Calculated properties

[r²SCAN] tetragonal intermetallic Y2Zn4GaAl3 [P-4m2, no. 115]: states at the Fermi level per eV per atom of its element (Y 4d) = 0.49, states at the Fermi level per eV per atom of its element (Zn 3d) = 0.010, states at the Fermi level per eV per atom of its element (Ga 4s) = 0.020, states at the Fermi level per eV per atom of its element (Ga 4p) = 0.17, states at the Fermi level per eV per atom of its element (Al 3p) = 0.23
[r²SCAN] monoclinic intermetallic Nb6Cr [C2/m, no. 12], uniaxial strain ∥ [100]: +0.5%: lattice constant a = 10.29 Å, lattice constant b = 3.232 Å, lattice constant c = 7.287 Å, density = 8.452 g/cm³, mean distance to the nearest neighbour = 2.735 Å, shortest distance from Nb to its first shell of neighbours = 2.707 Å
[r²SCAN+rVV10+SOC] cubic PbF3 (lead fluoride) [Fm-3m, no. 225], (001) facet, 13.5 Å thick film: surface ionization energy = 8.36 eV
[r²SCAN with HSE06 band edges] cubic AlN (aluminium nitride) [Fm-3m, no. 225], Al-on-N antisite (AlN), growth conditions most conducive to defect formation (remark: further charges may be stable): formation energy with Fermi level at valence band top (charge +3) = 4.09 eV, formation energy with Fermi level at valence band top (charge +2) = 7.08 eV, formation energy with Fermi level at valence band top (charge +1) = 10.06 eV, formation energy with Fermi level at valence band top (charge 0) = 13.47 eV, formation energy with Fermi level at valence band top (charge -1) = 16.99 eV, formation energy with Fermi level at valence band top (charge -2) = 21.10 eV
[r²SCAN] monoclinic Zn3MgS2Te2 [C2, no. 5], uniaxial strain ∥ [100]: +0.8%: lowest optical phonon at the zone centre (negative if imaginary) = 69.30 cm⁻¹
[r²SCAN] orthorhombic Ag8BSe6 [Pmn21, no. 31]: field gradient Vzz (B) = 0.21 ×10²¹ V/m², field gradient's asymmetry (B) = 0.86, quadrupole coupling size (B) = 0.209 MHz, highest NQR line (B) = 0.117 MHz
[r²SCAN] rhombohedral intermetallic La3Co7Pd2 [R-3m, no. 166]: calculated band gap = 0.00 eV
[r²SCAN] Cu2O3 [C2/m]: formation energy = -0.55 eV/atom
[r²SCAN with HSE06 band edges] LiMg4Os2H13 [P63/mmc], Zn on Li's site: transition level above valence band (+1/-1) = 3.51 eV, transition level below conduction band (+1/-1) = 1.08 eV
[r²SCAN] monoclinic Sc4Se5S [C2/m, no. 12], evaluated at temperature T = 300 K: frequency below which heat is carried in 100 nm grains (50%) = 61 cm-1, frequency below which heat is carried in 100 nm grains (90%) = 167 cm-1
[r²SCAN+rVV10] trigonal RhAsCl2 [P3m1, no. 156]: formation energy = -0.81 eV/atom
[SevenNet-0 (machine-learned potential)] monoclinic CdCaH2O2F2 [Pm, no. 6]: volume = 12.4 Å³/atom
[HSE06 + SOC] tetragonal Ba2ZrS4 (barium zirconium sulfide) [I4/mmm, no. 139], negative charge carriers (e⁻): Seebeck coefficient at 900 K (doping 1e+18 per cm³) = -546 μV/K, Seebeck coefficient at 900 K (doping 1e+19 per cm³) = -348 μV/K, Seebeck coefficient at 900 K (doping 1e+20 per cm³) = -152 μV/K
[r²SCAN] orthorhombic FeSe2F2 [Cmmm, no. 65]: Neel temperature = 224 K, mean field temperature = 355 K, Curie Weiss temperature = -281 K, magnon bandwidth = 48 meV, fastest magnon speed = 18 km/s, slowest magnon speed = 9.4 km/s
[HSE06] tetragonal intermetallic LaY2Cu [P4mm, no. 99]: lowest optical phonon at the zone centre (negative if imaginary) = 68.94 cm⁻¹
[r²SCAN+U+rVV10] Cs2MnCl4 [P21/m]: volume = 33.2 Å³/atom
[HSE06 + SOC] orthorhombic AgInZrS4 (silver indium zirconium sulfide) [Imma, no. 74]: undoped Seebeck coefficient with scattering by density of states (900 K) = -776 μV/K
[r²SCAN + SOC] monoclinic Hg3TeSe2 [Cc, no. 9], mobile holes (h⁺) (remark: The undoped crystal's own electrons and holes change the coefficient by 10 μV/K or more up to 10¹⁹ per cm³ at 300 K, up to 10²⁰ at 600 K and up to 10²⁰ at 900 K, and the second set's often at heavier doping and lower temperature too. Those values, of which some even have their sign reversed, hang on the gap, and on giving electrons and holes the same relaxation time. r2SCAN can close a real gap. HSE06 gives these bands a gap of 0.01 eV): highest power factor over relaxation time (300 K) = 4.9 ×10¹⁰ W/(m K² s), highest power factor over relaxation time (600 K) = 17 ×10¹⁰ W/(m K² s), highest power factor over relaxation time (900 K) = 31 ×10¹⁰ W/(m K² s)
[HSE06] triclinic ZnTaO3 (zinc tantalum oxide) [P-1, no. 2]: calculated least direct gap = 2.95 eV
[r²SCAN+U] GaVF6 [R-3]: nearest neighbours (Ga–F) = 1.89 Å, nearest neighbours (V–F) = 1.94 Å
[r²SCAN] ScTi2Co3 [P4/mmm] (remark: metallic, and in good metals electrons carry most of the heat): bulk over shear modulus = 1.65, longitudinal sound speed = 6.38 km/s, transverse sound speed = 3.70 km/s, mean sound speed = 4.10 km/s, Debye temperature = 506 K, minimum lattice thermal conductivity = 1.3 W/(m K)
[r²SCAN] orthorhombic Pr2SnS5 (praseodymium tin sulfide) [Pbam, no. 55], evaluated at temperature T = 600 K: median free path (heat carriers) = 3.9 nm, median speed (heat carriers) = 2.1 km/s, median lifetime (heat carriers) = 1.8 ps
[r²SCAN + SOC] tetragonal Lu2Ba3O5Se [P4/mmm, no. 123]: r2SCAN gap with the coupling = 2.95 eV
[LDA] IrNi3Si2 [Pmc21], neutral Ir vacancy, 24-atom cell: density of states within about 0.4 eV of the Fermi level = 0.326 states/eV per atom
[PBEsol] tetragonal In2PBi [I-42d, no. 122]: formation energy = -0.06 eV/atom
[r²SCAN+rVV10] monoclinic K3Pb2PaS6 (potassium lead protactinium sulfide) [C2/m, no. 12]: vibrational free energy (50 K) = 27 meV/atom, vibrational free energy (100 K) = 22 meV/atom, vibrational free energy (200 K) = -1 meV/atom, vibrational free energy (298 K) = -35 meV/atom, vibrational free energy (600 K) = -182 meV/atom, vibrational free energy (1000 K) = -437 meV/atom
[r²SCAN] CdBeSe2 [Pmc21], at 600 K: median free path (heat carriers) = 55 nm, median speed (heat carriers) = 2.0 km/s, median lifetime (heat carriers) = 25 ps
[r²SCAN] Sc5Bi4Te [I4/m]: plasma energy (a) = 3.0 eV, plasma energy (c) = 3.0 eV
[r²SCAN] SrAuGa4 [Cmcm]: unscreened plasma energy of free electrons = 4.93 eV, least unscreened plasma energy over polarisations = 4.39 eV, lowest plasmon = 12.81 eV, plasmonic quality −ε1/ε2 at 633 nm = 0.56, sunlight absorbed by an opaque piece = 29 %, daylight through a 10 nm film = 17 %
[r²SCAN] orthorhombic PrBiHf2O7 (praseodymium bismuth hafnium oxide) [Ima2, no. 46]: volume = 14.3 Å³/atom
[r²SCAN] Ag2BeSnS4 [I-4] (remark: signs depend on the cell's orientation): ions' part of the Pockels coefficient (r41) = -1.90 pm/V, ions' part of the Pockels coefficient (r63) = -1.52 pm/V, ions' part of the Pockels coefficient (r13) = -0.10 pm/V, ions' part of the Pockels coefficient (r51) = 0.25 pm/V
[r²SCAN+rVV10] orthorhombic InRbGeTe3 [Cmcm, no. 63]: energy above hull = 67 meV/atom, cohesive energy = 3.06 eV/atom, density = 5.30 g/cm³, formation energy with spin-orbit coupling = -0.548 eV/atom